DFT results

When SrAl2O(BO3)2 in R32 is calculated with PBE0, the net magnetization is 0.00 μB/atom.
When Y2MgFe2 in P4/mbm is calculated with DFT-r2SCAN, the net magnetization is 0.74 μB/atom.